Formula	Symmetry	Theory	Remark	Magnetic moment [μB/formula unit]
tetragonal Hf2MnCo5B2	P4/mbm	DFT (r2SCAN)	the magnetic order is undecided	5.52